Formula, Space group, System, Functional, Remark, Result
MgGeTeO6, P-31c, "point defect N_O, in equilibrium with the competing phases the host would decompose into", r²SCAN with HSE06 band edges, -, defect formation enthalpy with the Fermi energy at midgap 4.40 eV
SnGe2As3, C2/m, -, r²SCAN+rVV10, -, vibrational free energy F_vib at T = 50 K 30 meV per atom; vibrational free energy F_vib at T = 100 K 25 meV per atom; vibrational free energy F_vib at T = 200 K 4 meV per atom; vibrational free energy F_vib at T = 298 K -28 meV per atom; vibrational free energy F_vib at T = 600 K -168 meV per atom; vibrational free energy F_vib at T = 1000 K -413 meV per atom
Si4AsN3O2, Cc, "P1 ordered phase, 31% dissimilar pairs", MACE-MPA-0 (machine-learned potential), -, ΔHf -1.3 eV per atom
In2Cu2Pd2TiZr, P-4m2, -, r2SCAN, -, Fermi-level DOS projected onto Zr 4d orbitals (per eV per Zr atom) 0.85; Fermi-level DOS projected onto Ti 3d orbitals (per eV per Ti atom) 1.15; Fermi-level DOS projected onto Pd 4d orbitals (per eV per Pd atom) 0.16; Fermi-level DOS projected onto Cu 3d orbitals (per eV per Cu atom) 0.14; Fermi-level DOS projected onto In 5s orbitals (per eV per In atom) 0.014; Fermi-level DOS projected onto In 5p orbitals (per eV per In atom) 0.24
AlSc2YN4, Pm, -, r2SCAN, -, calculated energy band gap 2.1 eV
monoclinic HfSe3(001) with a cubic BaTe(100) overlayer, -, -, r²SCAN+rVV10, -, work of interfacial separation 0.31 J m-2; minimum atom–atom distance between film and substrate 3.64 Å; interface dipole barrier -0.18 eV
Sr4Zr3O10, I4/mmm, +2% uniaxial strain along [110], rigid-ion Morse (force field), -, strain energy Es 3.448 meV per atom; stress along the uniaxial loading direction (positive for tension) 3.697 GPa
Fe3Co2, C2/m, biaxially strained by -1.2% in the (001) plane, N12, -, magnetization M 2.2 Bohr magnetons per atom
Pd2BaSb2, -, "(100) thin film, t ≈ 7 Å, outermost Pd atoms replaced with Ni", PBEsol, -, average nearest-neighbor distance ⟨dNN⟩ 2.707 Å; z_max − z_min of the atomic positions 4.936 Å; substituent–host nearest-neighbor distance in the film 2.474 Å
SnCuAuZr, Pmmm, -, PBEsol, -, lowest optical phonon frequency at Γ (imaginary shown as negative) 72.94 1/cm; EPC constant λ 0.422; electron mean free path λ (300 K) 5.877 nm
GaTl2Zr, I4/mmm, -, HSE06, -, bulk modulus K 82 GPa
amorphous Zr59Y21Ti20 oxide, -, -, r²SCAN+rVV10, a learned potential made the glass, minimum thermal conductivity at 300 K (Cahill-Pohl model) 1.1 W m⁻¹ K⁻¹; Cahill-Pohl lower limit to the thermal conductivity at high T 1.3 W m⁻¹ K⁻¹; longitudinal wave velocity 6.05 km/s; transverse elastic wave velocity 3.09 km/s
C7H11ClCuN2O, P-1, -, r²SCAN+rVV10 shifted to the HSE06 gap, -, static refractive index n(0) 1.71; ε_inf 2.91; optical constant n at 589 nm 1.74; Δn(λ → ∞) 0.203; double refraction for 589 nm light 0.234; V-number 26
CdOH, C2/m, -, r²SCAN+rVV10, -, number of electrons in occupied 4d states per Cd atom 10; centroid of the occupied Cd 4d PDOS (E_VBM = 0) -8.14 eV; number of electrons in occupied 2p states per O atom 5.2; centroid of the occupied O 2p PDOS (E_VBM = 0) -4.81 eV; number of electrons in occupied 1s states per H atom 0.3; centroid of the occupied H 1s PDOS (E_VBM = 0) -7.47 eV
Cd2HgTe3, Cmc2_1, "point defect Hg_Cd, under the most favorable growth conditions for the defect", r²SCAN+rVV10 with HSE06 band edges, -, defect formation energy of the +2 charge state for EF at the valence band edge 0.97 eV; defect formation energy of the 0 charge state for EF at the valence band edge 0.01 eV
BaSrAs2, P-62m, electrons, HSE06+SOC, -, peak relaxation-time-normalized power factor at 300 K with S at least 100 μV K⁻¹ in absolute value 16 ×10¹⁰ W/(m K² s)
SnBi2Cs2S6, C2/m, -, r²SCAN+rVV10, -, ΔHf -0.8 eV per atom
RhNiFe4, C2/m, -, r2SCAN, -, ΔHf -0.1 eV per atom
SrAlO4B, Pccn, holes, r²SCAN+SOC, "The holes are so heavy that they may hop rather than move in bands, which the calculation assumes", Seebeck coefficient at 900 K and a carrier concentration of 1e+18 cm⁻³ 816 μV K⁻¹; Seebeck coefficient at 900 K and a carrier concentration of 1e+19 cm⁻³ 618 μV K⁻¹; Seebeck coefficient at 900 K and a carrier concentration of 1e+20 cm⁻³ 419 μV K⁻¹; Seebeck coefficient at 900 K and a carrier concentration of 1e+21 cm⁻³ 217 μV K⁻¹
Zn5Hf, Cmmm, -, r2SCAN, -, colour parameter L* 78; CIE 1976 a* coordinate 4; CIE b* 4; chroma in the CIE L*a*b* colour space 6
Mn3MgLi2GeAs2, P4/nmm, "double counting: fixed, bands: r2scan, kelvin: 600, wavelength: 5000", r²SCAN+DMFT at 600 K with no U on the anions and a fixed double counting, -, PM-phase bandgap Eg in the DMFT calculation of optical spectra 0.0 eV; reflectance at a wavelength of 5000 nm from dynamical mean-field theory 68 %; DMFT absorption coefficient at 5000 nm 13.8 per μm; optical spectral weight ratio SW_DMFT/SW_band (0.5 eV cutoff) 63 %; share of incident solar energy absorbed by a flat surface in DMFT 56 %; visible light transmittance of a 10 nm metal film (DMFT) 39 %
Ni2Ge, P4/nmm, -, r2SCAN, -, volume per atom 12 A^3/atom
HgI2 on GaSe, -, -, HSE06 with r²SCAN's spin-orbit shift, -, calculated band gap Eg of GaSe 2.983 eV; calculated band gap Eg of HgI2 2.560 eV
Zn2AgHf, Cmcm, -, r2SCAN, -, unscreened intraband plasma energy 4.07 eV; smallest principal value of unscreened ħω_p 3.62 eV; lowest-energy plasmon 13.19 eV; plasmonic figure of merit −ε′/ε″ at 633 nm 0.02; solar-weighted absorptance of an optically thick sample 41 %; visible light transmittance of a 10 nm film 23 %